Calculated properties

formula & system & theory & remark & result \\
\hline
melt-quenched amorphous SiN$_{1.333}$ & silicon-site titanium (Ti$_{\mathrm{Si}}$) & HSE06 & this method missed its lab check in oxides; a learned potential made the glass & site-to-site standard deviation of the vertical transition level (0 → -1) relative to the valence band maximum 0.37 eV; site-to-site standard deviation of the vertical transition level (-1 → 0) relative to the valence band maximum 0.29 eV \\
melt-quenched amorphous HfSiO$_4$ & hafnium-site bismuth (Bi$_{\mathrm{Hf}}$) & HSE06 & this method missed its lab check; a learned potential made the glass; only 2 of 6 sites gave a value & site-to-site standard deviation of the vertical transition level (0 → +1) relative to the valence band maximum 0.64 eV \\
melt-quenched amorphous Zr$_2$Al$_2$O$_7$ & silver interstitial (Ag$_{\mathrm{i}}$) & HSE06 & this method missed its lab check; a learned potential made the glass; only 3 of 6 sites gave a value & site-to-site standard deviation of the vertical transition level (+1 → 0) relative to the valence band maximum 0.08 eV \\